Computed values

When RuPd2In3 in P4/mmm is calculated with r2SCAN meta-GGA, the plasma frequency is 5.41 eV, the Fermi velocity vF (rms) is 7.55 ×10⁵ m/s, the resistivity–mean free path product (ρλ) is 13.1 ×10⁻¹⁶ Ω m², the minimum unscreened plasma frequency is 5.08 eV, the maximum plasma frequency is 5.57 eV and the ρ × λ (best axis) is 12.2 ×10⁻¹⁶ Ω m².
When TlBa2CuO5 in P4/mmm is calculated with r2SCAN meta-GGA, the Bader volume averaged over Tl sites is 18.5 Å^3, the Bader volume averaged over Ba sites is 21.5 Å^3, the Bader volume averaged over Cu sites is 9.4 Å^3 and the Bader volume averaged over O sites is 13.4 Å^3.